compound; space group; method; volume of the unit cell (hexagonal axes, 15 atoms) [Å³]
cesium sodium platinum hydride CsNaPtH₂; R3m, #160; DFT-LDA; 377.7